Calculated properties

When SnMnCs2Cl6 (Fm-3m, cubic) is calculated with HSE06 hybrid DFT, the formation energy is -1.68 eV/atom.